Calculations on BeMg2Cl6 [C2] with r²SCAN+rVV10 yield a cell volume V (Z = 2) of 369.0 Å³.
Calculations on zinc-blende CdO with DFT-PBE yield a cell volume V of 136.4 Å³, a number of formula units Z of 4 and a volume per atom of 17.05 Å³.
With DFT (r2SCAN), we obtain for InGa3N3Sb [Pm] a cell volume V (Z = 1) of 139.8 Å³.
With SevenNet-0 (machine-learned potential), we obtain for Mo2Ti3 [R-3m] a cell volume V (hexagonal axes) of 241.1 Å³ and a number of atoms in the cell of 15.